At the PET-OMat-S (machine-learned potential) level, Fe2Co5Ni4Pd (C2/m) shows a unit cell volume of 273.8 Å³ and a number of atoms in the cell of 24. At the r²SCAN+rVV10 level, orthorhombic AlGa2N3 (Fmm2) shows a unit cell volume of 297.7 Å³ and a number of formula units Z of 4. According to r²SCAN, InGa2AlAs4 (R3m) has a unit cell volume (hexagonal axes) of 1161 Å³ and a number of formula units Z of 6. According to r²SCAN+rVV10, Ac3Bi2Te (Immm) has a unit cell volume of 472.3 Å³, a number of formula units Z of 2 and a volume per atom of 39.36 Å³. According to r²SCAN, Zr3P (I-4) has a unit cell volume (Z = 8) of 634.9 Å³. According to r²SCAN+rVV10, monoclinic FrCl4 (P21/c) has a unit cell volume (20 atoms) of 645.6 Å³. According to GGA-PBEsol, tetragonal Sc4PbCBi (I4mm) has a unit cell volume of 295.8 Å³ and a number of formula units Z of 2. According to HSE06, rhombohedral ZnGaAsS (R3m) has a unit cell volume (hexagonal axes, Z = 3) of 258.4 Å³ and a volume per atom of 21.53 Å³. At the GGA-PBEsol level, Zn5S4Te (R3m) shows a unit cell volume (hexagonal axes) of 623.6 Å³, a number of formula units Z of 3 and a volume per atom of 20.79 Å³. According to GGA-PBEsol, tetragonal Ba2FeSnO6 (P4/mmm) has a unit cell volume of 131.0 Å³ and a number of formula units Z of 1. According to PET-OMat-S (machine-learned potential), tetragonal SbFeO3 (P4mm) (remark: not the ground state) has a unit cell volume (Z = 1) of 67.31 Å³. According to HSE06, Mo2Sn3Sb (Fmm2) has a unit cell volume of 488.5 Å³, a number of atoms in the cell of 24 and a volume per atom of 20.36 Å³.